Calculated properties

| Formula | Space group | Case | Theory | Remark | Volume that one added Ga atom takes up [Å³] |
|---|---|---|---|---|---|
| FeNi7 | #225 | point defect Ga_{i} | DFT-r2SCAN | with one Fe atom pushed out of its site | 21.8 |